First-principles data

cubic LiNi3C (Pm-3m) by LDA → magnetic moment per formula unit 0.01 μB
Y6PtI10 (P-1) by r2SCAN+rVV10 → magnetic moment per formula unit 0.00 μB
monoclinic CoRuCu10 (Cm) by PBEsol (remark: another spin order may be lower) → total spin moment per formula unit 1.93 μB
SrLaPSe (P4/mmm) by r2SCAN → total magnetic moment per formula unit 0.00 μB
triclinic Cr6O11 (P-1) by HSE06 → total magnetic moment per formula unit 14.00 μB
tetragonal Ni4MnO5 (I4/m) by r2SCAN+U → net magnetic moment 0.00 μB/formula unit
triclinic TiMoSiO4(PO4)2 (P-1) by r2SCAN+U+rVV10 → net magnetic moment 0.00 μB per formula unit
B2 NiMn (Pm-3m) by r2SCAN → magnetic moment 4.77 μB/formula unit